Calculated properties

At the HSE06 hybrid DFT level, ZnAg3La4 (space group #123) shows a cell volume of 224.4 Å³ and a number of atoms in the cell of 8.
According to HSE06 hybrid DFT, fergusonite lutetium niobate (space group #15) has a cell volume V of 285.1 Å³, a number of atoms in the cell of 24 and a volume per atom of 11.88 Å³.
According to LAK, ilmenite-type magnesium titanate has a volume of the unit cell (hexagonal axes, Z = 6) of 311.7 Å³.
At the r2SCAN meta-GGA level, YCo5P2 (space group Immm) shows a volume of the conventional unit cell of 199.8 Å³ and a number of formula units Z of 2.
At the PBE+D3(BJ) level, MgK2F4 (space group #139) shows a volume of the conventional unit cell (14 atoms) of 209.6 Å³.
At the DFT-LDA level, silicon carbide (space group #156) shows a unit cell volume of 61.78 Å³, a number of atoms in the cell of 6 and a volume per atom of 10.30 Å³.
At the r²SCAN+rVV10 level, MnGeTe3 (space group R-3) shows a unit-cell volume (hexagonal axes, Z = 6) of 852.3 Å³ and a volume per atom of 28.41 Å³.
According to PBE0, ferrosilite (ferrous metasilicate) (space group #61) has a unit-cell volume (80 atoms) of 892.0 Å³.
According to PET-OMAD-S (machine-learned potential), NbHf2Sb (space group #40) has a unit-cell volume of 316.6 Å³, a number of atoms in the cell of 16 and a volume per atom of 19.79 Å³.
According to optB88-vdW, cubic sodium chlorate has a unit cell volume (20 atoms) of 280.6 Å³.
At the r²SCAN+rVV10 level, Cs2TeS3 (space group #62) shows a unit cell volume of 978.2 Å³ and a number of formula units Z of 4.
According to MACE-MPA-0 (machine-learned potential), iron(III) tantalate (space group #14) (remark: not the ground state) has a cell volume V of 138.1 Å³ and a number of formula units Z of 2.
According to r²SCAN+rVV10, titanium arsenide (space group #194) has a unit cell volume (8 atoms) of 137.0 Å³.
At the r2SCAN meta-GGA level, K2Na2Cd4Bi3As (space group I4mm) shows a conventional cell volume of 728.9 Å³ and a number of atoms in the cell of 24.
At the DFT (PBEsol) level, GaNaSi (space group #129) shows a cell volume (6 atoms) of 123.4 Å³.
At the r2SCAN meta-GGA level, indium gallium zinc oxide (space group #63) shows a unit cell volume of 333.5 Å³ and a number of formula units Z of 4.